| Crystal | Space group | Method | Remark | Result |
|---|---|---|---|---|
| Tm(HCO<sub>2</sub>)<sub>3</sub> | R3m, rhombohedral | DFT (r2SCAN) | - | single-crystal elastic constant C11 165 GPa; single-crystal elastic constant C12 88.7 GPa; single-crystal elastic constant C13 58.7 GPa; single-crystal elastic constant C33 151 GPa; single-crystal elastic constant C44 39.9 GPa; single-crystal elastic constant C14 -7.5 GPa |
| GaLa<sub>8</sub>Sb<sub>5</sub> | I-4, tetragonal | r2SCAN+rVV10 | - | single-crystal elastic constant C11 107 GPa; single-crystal elastic constant C12 35.8 GPa; single-crystal elastic constant C13 30.6 GPa; single-crystal elastic constant C33 99.3 GPa; single-crystal elastic constant C44 22.5 GPa; single-crystal elastic constant C66 24.2 GPa |
| C24H28Nd2O26 | P-1 | r2SCAN+rVV10 | - | single-crystal elastic constant C45 -11.3 GPa; single-crystal elastic constant C46 -1.0 GPa; single-crystal elastic constant C56 -2.4 GPa |
| orthorhombic BiSbSr2Zn | Cmc2_1, no. 36 | r2SCAN+rVV10 | - | single-crystal elastic constant C11 83.3 GPa; single-crystal elastic constant C12 29.2 GPa; single-crystal elastic constant C13 26.2 GPa; single-crystal elastic constant C22 62.4 GPa; single-crystal elastic constant C23 24.9 GPa; single-crystal elastic constant C33 35.4 GPa |
| C15H15Br2Cu2N3O3 | P-1 | r2SCAN+rVV10 | - | single-crystal elastic constant C45 0.2 GPa; single-crystal elastic constant C46 -1.5 GPa; single-crystal elastic constant C56 0.8 GPa |
| Cr4ZnGaN2 | P-6m2 | DFT (r2SCAN) | - | single-crystal elastic constant C11 269 GPa; single-crystal elastic constant C12 62.4 GPa; single-crystal elastic constant C13 80.0 GPa; single-crystal elastic constant C33 296 GPa; single-crystal elastic constant C44 114 GPa |
| C<sub>12</sub>H<sub>12</sub>N<sub>10</sub>NiO<sub>4</sub>S<sub>2</sub> | P-1, triclinic | r2SCAN+rVV10 | - | single-crystal elastic constant C45 2.9 GPa; single-crystal elastic constant C46 5.4 GPa; single-crystal elastic constant C56 5.2 GPa |
| AlPdTh | P-62m, hexagonal | DFT (r2SCAN) | - | single-crystal elastic constant C11 151 GPa; single-crystal elastic constant C12 64.9 GPa; single-crystal elastic constant C13 103 GPa; single-crystal elastic constant C33 180 GPa; single-crystal elastic constant C44 51.6 GPa |
| La2PdGa10 | I4/mmm | DFT (r2SCAN) | - | single-crystal elastic constant C11 119 GPa; single-crystal elastic constant C12 63.5 GPa; single-crystal elastic constant C13 54.7 GPa; single-crystal elastic constant C33 143 GPa; single-crystal elastic constant C44 46.9 GPa; single-crystal elastic constant C66 29.3 GPa |
| YAg2AsSe4 | P2/m | DFT (r2SCAN) | - | single-crystal elastic constant C46 -2.2 GPa |
| TiAgB | P-3m1 | DFT (r2SCAN) | - | single-crystal elastic constant C11 310 GPa; single-crystal elastic constant C12 55.6 GPa; single-crystal elastic constant C13 79.5 GPa; single-crystal elastic constant C33 213 GPa; single-crystal elastic constant C44 53.5 GPa; single-crystal elastic constant C14 -21.5 GPa |
| GaTi<sub>4</sub>C<sub>2</sub>Sb | P-6m2, hexagonal | DFT (r2SCAN) | - | single-crystal elastic constant C11 276 GPa; single-crystal elastic constant C12 99.4 GPa; single-crystal elastic constant C13 74.5 GPa; single-crystal elastic constant C33 275 GPa; single-crystal elastic constant C44 102 GPa |
| In<sub>9</sub>Pt<sub>13</sub> | C2/m, monoclinic | DFT (r2SCAN) | - | single-crystal elastic constant C44 54.0 GPa; single-crystal elastic constant C55 29.5 GPa; single-crystal elastic constant C66 38.8 GPa; single-crystal elastic constant C15 6.5 GPa; single-crystal elastic constant C25 7.5 GPa; single-crystal elastic constant C35 -10.9 GPa |
| BaRb<sub>2</sub>O<sub>2</sub> | P2<sub>1</sub>/c, monoclinic | r2SCAN+rVV10 | - | single-crystal elastic constant C11 50.7 GPa; single-crystal elastic constant C12 16.8 GPa; single-crystal elastic constant C13 19.3 GPa; single-crystal elastic constant C22 35.8 GPa; single-crystal elastic constant C23 13.2 GPa; single-crystal elastic constant C33 48.3 GPa |
| Sc2Pd3Al9 | C2/c | DFT (r2SCAN) | - | single-crystal elastic constant C11 228 GPa; single-crystal elastic constant C12 80.4 GPa; single-crystal elastic constant C13 62.9 GPa; single-crystal elastic constant C22 227 GPa; single-crystal elastic constant C23 61.2 GPa; single-crystal elastic constant C33 207 GPa |
| Nb<sub>2</sub>ZrZnO<sub>8</sub> | P2, monoclinic | DFT (r2SCAN) | - | single-crystal elastic constant C44 56.8 GPa; single-crystal elastic constant C55 86.1 GPa; single-crystal elastic constant C66 28.9 GPa; single-crystal elastic constant C15 -1.3 GPa; single-crystal elastic constant C25 -16.7 GPa; single-crystal elastic constant C35 9.2 GPa |
| YAgC<sub>2</sub>O<sub>6</sub> | C2/c, monoclinic | DFT (r2SCAN) | - | single-crystal elastic constant C46 6.0 GPa |
| Al<sub>3</sub>NiSc<sub>4</sub> | P4/mmm, tetragonal | DFT (r2SCAN) | - | single-crystal elastic constant C11 127 GPa; single-crystal elastic constant C12 67.3 GPa; single-crystal elastic constant C13 79.5 GPa; single-crystal elastic constant C33 95.4 GPa; single-crystal elastic constant C44 73.8 GPa; single-crystal elastic constant C66 87.5 GPa |
| CaScAl4 | F-43m | DFT (r2SCAN) | - | single-crystal elastic constant C11 155 GPa; single-crystal elastic constant C12 36.7 GPa; single-crystal elastic constant C44 54.5 GPa |
| Pt<sub>5</sub>Ni<sub>6</sub>Fe | Immm, orthorhombic | DFT (r2SCAN) | - | single-crystal elastic constant C11 317 GPa; single-crystal elastic constant C12 188 GPa; single-crystal elastic constant C13 186 GPa; single-crystal elastic constant C22 282 GPa; single-crystal elastic constant C23 183 GPa; single-crystal elastic constant C33 326 GPa |
| Ge2SiS4 | P21/c | r2SCAN+rVV10 | - | single-crystal elastic constant C46 1.9 GPa |
| Ba2SnS3F2 | Pnma | DFT (r2SCAN) | - | single-crystal elastic constant C44 24.4 GPa; single-crystal elastic constant C55 21.5 GPa; single-crystal elastic constant C66 28.7 GPa |
| HgGeSe | Pmn2<sub>1</sub>, orthorhombic | r2SCAN+rVV10 | elastically unstable | single-crystal elastic constant C44 6.0 GPa; single-crystal elastic constant C55 14.3 GPa; single-crystal elastic constant C66 -1.1 GPa |
| RhY<sub>4</sub>Se<sub>2</sub>S | P2/m, monoclinic | DFT (r2SCAN) | - | single-crystal elastic constant C44 55.6 GPa; single-crystal elastic constant C55 35.6 GPa; single-crystal elastic constant C66 44.5 GPa; single-crystal elastic constant C15 -4.9 GPa; single-crystal elastic constant C25 12.9 GPa; single-crystal elastic constant C35 -0.1 GPa |
| AuPt<sub>9</sub>Ti<sub>2</sub> | P4/mmm, tetragonal | DFT (r2SCAN) | - | single-crystal elastic constant C11 336 GPa; single-crystal elastic constant C12 208 GPa; single-crystal elastic constant C13 195 GPa; single-crystal elastic constant C33 332 GPa; single-crystal elastic constant C44 90.2 GPa; single-crystal elastic constant C66 124 GPa |
| CaSr<sub>2</sub>P<sub>4</sub> | Fdd2, orthorhombic | r2SCAN+rVV10 and r2SCAN | - | single-crystal elastic constant C11 96.5 GPa; single-crystal elastic constant C12 26.8 GPa; single-crystal elastic constant C13 29.0 GPa; single-crystal elastic constant C22 73.4 GPa; single-crystal elastic constant C23 36.2 GPa; single-crystal elastic constant C33 94.3 GPa |
| Ba<sub>5</sub>Si<sub>2</sub>N<sub>6</sub> | P2<sub>1</sub>2<sub>1</sub>2<sub>1</sub>, orthorhombic | DFT (r2SCAN) | - | single-crystal elastic constant C44 21.7 GPa; single-crystal elastic constant C55 23.5 GPa; single-crystal elastic constant C66 28.3 GPa |
| AlIn<sub>3</sub>Y<sub>5</sub> | P6<sub>3</sub>/mcm, hexagonal | DFT (r2SCAN) | - | single-crystal elastic constant C11 115 GPa; single-crystal elastic constant C12 48.7 GPa; single-crystal elastic constant C13 27.4 GPa; single-crystal elastic constant C33 97.8 GPa; single-crystal elastic constant C44 34.3 GPa |
| In<sub>4</sub>MgSr<sub>5</sub> | P4/mmm, tetragonal | DFT (r2SCAN) | - | single-crystal elastic constant C11 40.5 GPa; single-crystal elastic constant C12 22.2 GPa; single-crystal elastic constant C13 23.0 GPa; single-crystal elastic constant C33 38.4 GPa; single-crystal elastic constant C44 29.9 GPa; single-crystal elastic constant C66 28.5 GPa |
| HgMgSe<sub>2</sub> | C2/m, monoclinic | r2SCAN+rVV10 | - | single-crystal elastic constant C46 1.7 GPa |
| Fe<sub>2</sub>Dy<sub>2</sub>Si<sub>2</sub>C | C2/m, monoclinic | DFT (r2SCAN) | - | single-crystal elastic constant C44 104 GPa; single-crystal elastic constant C55 68.9 GPa; single-crystal elastic constant C66 77.2 GPa; single-crystal elastic constant C15 17.2 GPa; single-crystal elastic constant C25 4.3 GPa; single-crystal elastic constant C35 -23.8 GPa |
| Al<sub>2</sub>Pt<sub>3</sub>Rh | Pmc2<sub>1</sub>, orthorhombic | DFT (r2SCAN) | - | single-crystal elastic constant C11 336 GPa; single-crystal elastic constant C12 191 GPa; single-crystal elastic constant C13 169 GPa; single-crystal elastic constant C22 331 GPa; single-crystal elastic constant C23 161 GPa; single-crystal elastic constant C33 330 GPa |